Computed values

1. Co3Ni3PdZn [P4mm]: PBEsol (remark: another spin order may be lower) net magnetic moment 7.01 μB per formula unit